Mg3P2 in Ia-3, P vacancy, site 8a at 0 0 0
functional: r2SCAN with HSE06 band edges
ZPL (e⁻ capture at q = +2): 1.52 eV
relaxation energy E_rel (electron capture, initial charge +2): 0.51 eV
average phonon energy ⟨ħω⟩ for electron trapping at a defect of charge +2: 26 meV
Huang–Rhys factor S (lower bound, electron capture, q = +2): 19.5
classical ΔEb for nonradiative electron capture at charge +2: 0.49 eV
Eem (radiative e⁻ capture, initial charge +2): 1.01 eV

titanium(IV) oxide-II in Pbcn, #60, Ti_{i} center
functional: r2SCAN with HSE06 band edges
remark: further charges may be stable
ZPL (h⁺ capture at q = +3): 3.03 eV
lattice relaxation energy for hole capture by the +3 charge state: 0.63 eV
photoluminescence peak energy for radiative recombination of a valence-band hole with the defect in charge state +3: 2.39 eV
free-to-bound emission linewidth at 300 K (hole capture in charge state +3): 0.55 eV

MgZnTe2 in I-42d, Zn vacancy
functional: r2SCAN+rVV10 with HSE06 band edges
remark: further charges may be stable
ZPL (e⁻ capture at q = -1): 1.65 eV
relaxation energy E_rel (electron capture, initial charge -1): 0.38 eV
average phonon energy ⟨ħω⟩ for electron trapping at a defect of charge -1: 20 meV
Huang–Rhys factor S (lower bound, electron capture, q = -1): 18.5
classical ΔEb for nonradiative electron capture at charge -1: 1.06 eV
Eem (radiative e⁻ capture, initial charge -1): 1.27 eV